Simulation summary

Task: estimate the r2SCAN+D4 result for P4O10 (I-43m).
Answer: magnetization M 0.00 μB/atom